Computed values

Q: What does r2SCAN give for Sr<sub>2</sub>IrAl<sub>3</sub> (P6<sub>3</sub>/mmc, no. 194)?
A: The convex hull distance ΔE<sub>hull</sub> is 68 meV per atom, the E<sub>coh</sub> per atom is 4.09 eV per atom, the density of states at the Fermi energy is 0.51 per eV per atom, the Sommerfeld parameter γ from the bare DOS at E<sub>F</sub> is 7.26 mJ/(mol K²), the mass density is 5.68 g/cm^3 and the formation energy E<sub>f</sub> calculated with spin–orbit coupling (SOC) is -0.504 eV per atom.

Task: estimate the r2SCAN result for Sc<sub>6</sub>AsP<sub>2</sub>S<sub>3</sub> (C2/m, no. 12).
Answer: convex hull distance ΔE<sub>hull</sub> 5 meV per atom, E<sub>coh</sub> per atom 5.49 eV per atom, density of states at the Fermi energy 0.36 per eV per atom, Sommerfeld parameter γ from the bare DOS at E<sub>F</sub> 10.2 mJ/(mol K²) and mass density 3.74 g/cm^3

Task: estimate the r2SCAN result for Ca3InSn3 (C2/m).
Answer: convex hull distance ΔE<sub>hull</sub> 37 meV per atom, E<sub>coh</sub> per atom 3.27 eV per atom, density of states at the Fermi energy 0.40 per eV per atom, Sommerfeld parameter γ from the bare DOS at E<sub>F</sub> 6.51 mJ/(mol K²), mass density 4.77 g/cm^3 and formation energy E<sub>f</sub> calculated with spin–orbit coupling (SOC) -0.638 eV per atom

Q: What does r2SCAN give for ThPSe (P4/nmm, no. 129)?
A: The convex hull distance ΔE<sub>hull</sub> is 53 meV per atom, the E<sub>coh</sub> per atom is 5.59 eV per atom, the density of states at the Fermi energy is 0.20 per eV per atom, the Sommerfeld parameter γ from the bare DOS at E<sub>F</sub> is 1.41 mJ/(mol K²), the mass density is 8.07 g/cm^3 and the formation energy E<sub>f</sub> calculated with spin–orbit coupling (SOC) is -1.631 eV per atom.

Task: estimate the r2SCAN result for Ti<sub>3</sub>NiO (Cmcm, no. 63).
Answer: convex hull distance ΔE<sub>hull</sub> 19 meV per atom, E<sub>coh</sub> per atom 5.69 eV per atom, density of states at the Fermi energy 0.72 per eV per atom, Sommerfeld parameter γ from the bare DOS at E<sub>F</sub> 8.50 mJ/(mol K²) and mass density 5.75 g/cm^3

Task: estimate the r2SCAN result for ErRhSi (Pnma).
Answer: convex hull distance ΔE<sub>hull</sub> 0.0 meV per atom, density of states at the Fermi energy 0.39 per eV per atom, Sommerfeld parameter γ from the bare DOS at E<sub>F</sub> 2.79 mJ/(mol K²) and mass density 9.44 g/cm^3

Task: estimate the r2SCAN result for Sc<sub>5</sub>S<sub>2</sub> (C2/c, no. 15).
Answer: convex hull distance ΔE<sub>hull</sub> 95 meV per atom, E<sub>coh</sub> per atom 4.84 eV per atom, density of states at the Fermi energy 0.83 per eV per atom, Sommerfeld parameter γ from the bare DOS at E<sub>F</sub> 13.72 mJ/(mol K²) and mass density 3.38 g/cm^3

Task: estimate the r2SCAN result for Sc5Ge4 (C2/m).
Answer: convex hull distance ΔE<sub>hull</sub> 89 meV per atom, E<sub>coh</sub> per atom 4.80 eV per atom, density of states at the Fermi energy 0.39 per eV per atom, Sommerfeld parameter γ from the bare DOS at E<sub>F</sub> 8.37 mJ/(mol K²) and mass density 4.83 g/cm^3

Task: estimate the r2SCAN result for Mg<sub>2</sub>AgGaAl (P2<sub>1</sub>/m, no. 11).
Answer: convex hull distance ΔE<sub>hull</sub> 45 meV per atom, E<sub>coh</sub> per atom 2.66 eV per atom, density of states at the Fermi energy 0.25 per eV per atom, Sommerfeld parameter γ from the bare DOS at E<sub>F</sub> 2.90 mJ/(mol K²) and mass density 4.44 g/cm^3

Task: estimate the r2SCAN result for Li<sub>2</sub>AgIn (F-43m, no. 216).
Answer: convex hull distance ΔE<sub>hull</sub> 0.0 meV per atom, E<sub>coh</sub> per atom 2.42 eV per atom, density of states at the Fermi energy 0.31 per eV per atom, Sommerfeld parameter γ from the bare DOS at E<sub>F</sub> 2.88 mJ/(mol K²) and mass density 5.61 g/cm^3

Q: What does r2SCAN give for Hf<sub>2</sub>ZnAl (Amm2, no. 38)?
A: The convex hull distance ΔE<sub>hull</sub> is 31 meV per atom, the E<sub>coh</sub> per atom is 4.79 eV per atom, the density of states at the Fermi energy is 0.59 per eV per atom, the Sommerfeld parameter γ from the bare DOS at E<sub>F</sub> is 5.56 mJ/(mol K²), the mass density is 10.09 g/cm^3 and the formation energy E<sub>f</sub> calculated with spin–orbit coupling (SOC) is -0.343 eV per atom.

Task: estimate the r2SCAN result for BaAgAu2Zn (I-4m2).
Answer: convex hull distance ΔE<sub>hull</sub> 69 meV per atom, E<sub>coh</sub> per atom 3.10 eV per atom, density of states at the Fermi energy 0.46 per eV per atom, Sommerfeld parameter γ from the bare DOS at E<sub>F</sub> 5.40 mJ/(mol K²), mass density 9.86 g/cm^3 and formation energy E<sub>f</sub> calculated with spin–orbit coupling (SOC) -0.458 eV per atom

Q: What does r2SCAN give for Sr2Ir3ZnGa4 (P-4m2)?
A: The convex hull distance ΔE<sub>hull</sub> is 67 meV per atom, the E<sub>coh</sub> per atom is 4.32 eV per atom, the density of states at the Fermi energy is 0.45 per eV per atom, the Sommerfeld parameter γ from the bare DOS at E<sub>F</sub> is 10.6 mJ/(mol K²), the mass density is 9.47 g/cm^3 and the formation energy E<sub>f</sub> calculated with spin–orbit coupling (SOC) is -0.530 eV per atom.

Task: estimate the r2SCAN result for LiCeCu2P2 (P-3m1).
Answer: convex hull distance ΔE<sub>hull</sub> 0.0 meV per atom, E<sub>coh</sub> per atom 4.25 eV per atom, density of states at the Fermi energy 0.26 per eV per atom, Sommerfeld parameter γ from the bare DOS at E<sub>F</sub> 3.60 mJ/(mol K²) and mass density 5.89 g/cm^3

Q: What does r2SCAN give for Cu10Ge3 (P63)?
A: The convex hull distance ΔE<sub>hull</sub> is 36 meV per atom, the E<sub>coh</sub> per atom is 3.85 eV per atom, the density of states at the Fermi energy is 0.21 per eV per atom, the Sommerfeld parameter γ from the bare DOS at E<sub>F</sub> is 6.5 mJ/(mol K²) and the mass density is 8.70 g/cm^3.

Task: estimate the r²SCAN+rVV10 result for SmAuBi2 (P4/nmm) (remark: 4f levels left out).
Answer: convex hull distance ΔE<sub>hull</sub> 54 meV per atom, density of states at the Fermi energy 0.32 per eV per atom, Sommerfeld parameter γ from the bare DOS at E<sub>F</sub> 3.04 mJ/(mol K²), mass density 12.15 g/cm^3 and formation energy E<sub>f</sub> calculated with spin–orbit coupling (SOC) -0.621 eV per atom